Reported measurements

## FeAl (B2, Pm-3m, Z = 1, κ2 phase in aluminium bronze)
Lab-measured results
unit-cell volume: 24.39 Å³